With HSEsol, we obtain for rock-salt PbTe (space group Fm-3m, cubic) a unit-cell volume of 267.4 Å³ and a number of atoms in the cell of 8. With PET-MAD-S 1.6 (machine-learned potential), we obtain for trigonal Ta4W2Mo3 (space group P-3m1, trigonal) a volume of the conventional unit cell (Z = 1) of 150.3 Å³ and a volume per atom of 16.70 Å³.